Simulation summary

Crystal & Space group & Functional & Result \\
\hline
Pb4MnS5 & I4 & r2SCAN+rVV10 & valence-band separation E$_{v1}$ − E$_{v2}$ within the VBM spin channel 0.09 eV \\
Cs4Ce3PuSe8 & R-3m & r2SCAN+rVV10 & valence-band separation E$_{v1}$ − E$_{v2}$ within the VBM spin channel 0.00 eV; absolute energy difference between the majority- and minority-spin VBMs 0.03 eV \\
K$_3$Ac$_2$NpS$_6$ & C2/m & r2SCAN+rVV10 & valence-band separation E$_{v1}$ − E$_{v2}$ within the VBM spin channel 0.00 eV \\
La$_2$NTe & Cccm & r2SCAN+rVV10 & valence-band separation E$_{v1}$ − E$_{v2}$ within the VBM spin channel 0.77 eV \\
ZnCo(PO$_4$)(OH) & P$\bar{1}$ & r2SCAN+U & valence-band separation E$_{v1}$ − E$_{v2}$ within the VBM spin channel 0.19 eV \\
Al$_2$CrS$_4$ & I$\bar{4}$ & r2SCAN meta-GGA & valence-band separation E$_{v1}$ − E$_{v2}$ within the VBM spin channel 0.00 eV \\
CoFeAlS$_4$ & P4$_1$22 & r2SCAN meta-GGA & valence-band separation E$_{v1}$ − E$_{v2}$ within the VBM spin channel 0.00 eV \\
AgBi$_2$RuO$_6$ & R3 & r2SCAN meta-GGA & valence-band separation E$_{v1}$ − E$_{v2}$ within the VBM spin channel 0.05 eV \\